First-principles data

BaFeF₆ (No. 139) was studied in r²SCAN+U, where its Curie Weiss temperature equals 13 K.